Computed values

Formula & Symmetry & Case & Functional & Remark & Result \\
\hline
Y5ScN6 & C2/m & O on N's site, site 8j at 0.24 0.34 0.75 & r2SCAN with HSE06 band edges & further charges may be stable; Its formation energy is below zero at every Fermi level, so either the crystal takes up this defect in bulk, or a competing phase that would limit it isn't listed & trap level E$_{t}$ − E$_{v}$ (+1/0) 1.07 eV; donor ionization energy (+1/0) 0.00 eV \\
baddeleyite (ZrO$_{2}$) & - & Ta-C pair (Ta$_{\mathrm{Zr}}$–C$_{\mathrm{O}}$) & r²SCAN & at or just beyond a band edge in HSE06 & trap level E$_{t}$ − E$_{v}$ (-1/-2) 4.47 eV \\
alpha-quartz SiO2 & P3221 & Zr on Si's site next to interstitial Cu & PBE0 & - & trap level E$_{t}$ − E$_{v}$ (+2/+1) 1.87 eV \\
Mg$_{3}$CdTe$_{4}$ & P-4m2 & native Te interstitial & r2SCAN+rVV10 with HSE06 band edges & - & trap level E$_{t}$ − E$_{v}$ (+2/+1) 0.21 eV; trap depth E$_{c}$ − E$_{t}$ (+2/+1) 2.56 eV; trap level E$_{t}$ − E$_{v}$ (+1/0) 0.36 eV; donor ionization energy (+1/0) 2.41 eV \\
CdBeS$_{2}$ & Pna2$_{1}$ & Cd on the S site, Wyckoff position 4a (0.05, 0.6, 0.66) & r2SCAN with HSE06 band edges & further charges may be stable & trap level E$_{t}$ − E$_{v}$ (+2/+1) 2.16 eV; trap depth E$_{c}$ − E$_{t}$ (+2/+1) 1.43 eV; trap level E$_{t}$ − E$_{v}$ (+1/0) 2.54 eV; donor ionization energy (+1/0) 1.05 eV; acceptor ionization energy (0/-1) 3.19 eV; trap depth E$_{c}$ − E$_{t}$ (0/-1) 0.41 eV \\
As$_{2}$Se$_{2}$S & C2/m & N substituting for Se, Wyckoff position 4i (0.27, 0, 0.33) & HSE & - & trap level E$_{t}$ − E$_{v}$ (+1/-1) 0.25 eV; trap depth E$_{c}$ − E$_{t}$ (+1/-1) 0.86 eV \\
1:2 ordered perovskite Ba$_{3}$MgNb$_{2}$O$_{9}$ & - & Nb vacancy & r2SCAN with HSE06 band edges & - & acceptor ionization energy (0/-1) 1.60 eV; trap depth E$_{c}$ − E$_{t}$ (0/-1) 2.67 eV; trap level E$_{t}$ − E$_{v}$ (-1/-5) 2.32 eV; trap depth E$_{c}$ − E$_{t}$ (-1/-5) 1.95 eV \\
anatase (TiO$_{2}$) & - & Ru in an interstitial position & DD-RSH-CAM & further charges may be stable & trap level E$_{t}$ − E$_{v}$ (+3/+2) 2.97 eV; trap depth E$_{c}$ − E$_{t}$ (+3/+2) 1.67 eV; trap level E$_{t}$ − E$_{v}$ (+2/0) 4.30 eV; trap depth E$_{c}$ − E$_{t}$ (+2/0) 0.34 eV \\
Bi$_{4}$SnTe$_{7}$ & P-3m1 & Te vacancy, 2d site at (1/3, 2/3, 0.65) & HSE & further charges may be stable & trap level E$_{t}$ − E$_{v}$ (+2/0) 0.51 eV; trap depth E$_{c}$ − E$_{t}$ (+2/0) 0.30 eV \\
Li$_{2}$HfF$_{6}$ & P-31m & H in an interstitial position & DD-RSH-CAM & - & trap level E$_{t}$ − E$_{v}$ (+1/-1) 9.73 eV; trap depth E$_{c}$ − E$_{t}$ (+1/-1) 4.39 eV \\
YSc$_{3}$O$_{6}$ & Ia-3 & Mg substituting for Sc & r2SCAN with HSE06 band edges & - & acceptor ionization energy (0/-1) 1.07 eV; trap depth E$_{c}$ − E$_{t}$ (0/-1) 4.34 eV \\
CdAlSbTe & R3m & Si on Al's site & r2SCAN+rVV10 with HSE06 band edges & - & trap level E$_{t}$ − E$_{v}$ (+1/0) 1.48 eV; donor ionization energy (+1/0) 0.30 eV; acceptor ionization energy (0/-1) 1.50 eV; trap depth E$_{c}$ − E$_{t}$ (0/-1) 0.27 eV \\
BaSr2As2 & P-3m1 & Se on As's site & r2SCAN+rVV10 with HSE06 band edges & - & trap level E$_{t}$ − E$_{v}$ (+1/0) 1.98 eV; donor ionization energy (+1/0) 0.04 eV \\
Mg$_{3}$WN$_{4}$ & Pmn2$_{1}$ & native N interstitial & DD-RSH-CAM & further charges may be stable & trap level E$_{t}$ − E$_{v}$ (+3/+2) 0.23 eV; trap depth E$_{c}$ − E$_{t}$ (+3/+2) 5.35 eV; trap level E$_{t}$ − E$_{v}$ (+2/+1) 0.90 eV; trap depth E$_{c}$ − E$_{t}$ (+2/+1) 4.67 eV; trap level E$_{t}$ − E$_{v}$ (+1/0) 1.84 eV; donor ionization energy (+1/0) 3.73 eV \\
Sr$_{3}$O(CO$_{4}$) & I4/mcm & N substituting for O, 16l Wyckoff site, x = 0.12, y = 0.62, z = 0.33 & HSE & - & trap level E$_{t}$ − E$_{v}$ (+2/+1) 1.05 eV; trap depth E$_{c}$ − E$_{t}$ (+2/+1) 5.53 eV; trap level E$_{t}$ − E$_{v}$ (+1/0) 1.28 eV; donor ionization energy (+1/0) 5.30 eV; acceptor ionization energy (0/-1) 2.34 eV; trap depth E$_{c}$ − E$_{t}$ (0/-1) 4.24 eV \\
HgCd$_{3}$Se$_{4}$ & Pmn2$_{1}$ & Se on the Hg site & DD-RSH-CAM & - & trap level E$_{t}$ − E$_{v}$ (+2/+1) 0.32 eV; trap depth E$_{c}$ − E$_{t}$ (+2/+1) 1.25 eV; trap level E$_{t}$ − E$_{v}$ (+1/0) 0.53 eV; donor ionization energy (+1/0) 1.03 eV \\